{"formula": "Na2ZrS3", "sg": "C2/m, #12", "xc": "DD-r2SCANH with spin-orbit coupling", "computed band gap [eV]": 3.2}